Calculated properties

r²SCAN+rVV10 run on Pd(111)/NaTaO₃(120) (remark: this method failed a lab check: a work of adhesion's change between two substrates) finished: W_sep = 0.880 J/m², work of adhesion (limited to the metal's work of cohesion) = 0.882 J/m², Young's contact angle = 122 deg